With SevenNet-l3i5 (machine-learned potential), we obtain for Zn2GaAl2 [P-3m1, No. 164] a unit cell volume of 89.33 Å³ and a number of formula units Z of 1.
Calculations on Ga2AlAs3 [P3m1, No. 156] with PET-MAD-S 1.6 (machine-learned potential) yield a unit cell volume of 137.1 Å³ and a number of formula units Z of 1.
With PET-OMAD-S (machine-learned potential), we obtain for ordered Ta0.25Nb0.75Pd2 [Immm, No. 71] a unit cell volume (24 atoms) of 373.0 Å³.
Calculations on In2Ga6TeSe7 [P3m1] with PBE+D3(BJ) yield a unit cell volume of 421.0 Å³ and a number of formula units Z of 1.
With WC, we obtain for In2GaP3 [I-4m2, No. 119] a unit cell volume (Z = 2) of 288.3 Å³.
With r2SCAN+rVV10, we obtain for KCuPuTe3 [Cmcm, No. 63] a unit cell volume of 753.8 Å³ and a number of atoms in the cell of 24.
With r2SCAN+U, we obtain for Mo2O3 [Pbcn, No. 60] a unit cell volume of 232.4 Å³ and a number of atoms in the cell of 20.
Calculations on In3NO3 [R-3m, No. 166] with r2SCAN+rVV10 yield a unit cell volume (hexagonal axes) of 570.9 Å³, a number of formula units Z of 6 and a volume per atom of 13.59 Å³.
Calculations on KZr2Se4 [Cmcm] with r2SCAN+rVV10 yield a unit cell volume (Z = 4) of 822.6 Å³ and a volume per atom of 29.38 Å³.
Calculations on BAl3P3Sb [Amm2, No. 38] with SOGGA yield a unit cell volume (Z = 2) of 316.1 Å³.
Calculations on InGa3Sb4 [P-43m] with SG4 yield a unit cell volume of 239.3 Å³ and a number of atoms in the cell of 8.
Calculations on Ni26Pt5AuGe29Si2B [Pm, No. 6] with r2SCAN yield a unit cell volume (Z = 1) of 878.1 Å³.
With r2SCAN, we obtain for K3TaSe4 [I-42m] a unit cell volume of 664.8 Å³, a number of formula units Z of 2 and a volume per atom of 41.55 Å³.
With r2SCAN, we obtain for RuV3S6 [P-1, No. 2] a unit cell volume (10 atoms) of 164.4 Å³ and a volume per atom of 16.44 Å³.
Calculations on Pb6SeS5 [C2/m, No. 12] with LDA yield a unit cell volume of 597.7 Å³ and a number of formula units Z of 2.
With SevenNet-l3i5 (machine-learned potential), we obtain for NaLaHfSnO6 [R3, No. 146] a unit cell volume (hexagonal axes, 30 atoms) of 402.1 Å³.
With r2SCAN, we obtain for PdThS2 [Pnma] a unit cell volume of 341.4 Å³ and a number of formula units Z of 4.
Calculations on RhZnSn [F-43m] with TPSS yield a unit cell volume (Z = 4) of 223.7 Å³.
Calculations on ordered BaSe0.5Te0.5 [R-3m, No. 166] with r2SCAN0 yield a unit cell volume (hexagonal axes) of 478.4 Å³ and a number of atoms in the cell of 12.
Calculations on AlB3P4 [Imm2, No. 44] with PBE+D3(BJ) yield a unit cell volume of 268.7 Å³ and a number of atoms in the cell of 16.
Calculations on Zr3AlTe [Cmcm, No. 63] with PBEsol yield a unit cell volume of 470.1 Å³ and a number of atoms in the cell of 20.
Calculations on NbV3O10 [P-4m2] with r2SCAN+rVV10 yield a unit cell volume (14 atoms) of 179.5 Å³.
With r2SCAN, we obtain for Ti3InN [Pm-3m, No. 221] a unit cell volume (Z = 1) of 73.75 Å³.
Calculations on Cu3TaSe3S [R3m, No. 160] with r2SCAN yield a unit cell volume (hexagonal axes, Z = 3) of 533.3 Å³ and a volume per atom of 22.22 Å³.
With PET-MAD-S 1.6 (machine-learned potential), we obtain for ZrSiC2 [P6_3mc, No. 186] a unit cell volume of 107.6 Å³ and a number of atoms in the cell of 8.
With PBEsol, we obtain for ThCoGaH2 [P6_3/mmc, No. 194] a unit cell volume (10 atoms) of 122.8 Å³.
Calculations on zinc-blende CdS [F-43m, No. 216] with r2SCAN yield a unit cell volume (Z = 4) of 203.6 Å³ and a volume per atom of 25.45 Å³.
Calculations on BiAlSe3 [Ama2] with r2SCAN+D4 yield a unit cell volume of 588.2 Å³ and a number of formula units Z of 4.
Calculations on TaFe7C [Cmmm, No. 65] with r2SCAN yield a unit cell volume (Z = 2) of 215.3 Å³ and a volume per atom of 11.96 Å³.
With PBE+U, we obtain for Cs2KVF6 [R-3m, No. 166] a unit cell volume (hexagonal axes, 30 atoms) of 589.8 Å³.
With r2SCAN, we obtain for RbKSn2 [Cc] a unit cell volume (32 atoms) of 1348 Å³.
Calculations on Ta2Ge [I4/mcm, No. 140] with PBE yield a unit cell volume of 204.2 Å³ and a number of atoms in the cell of 12.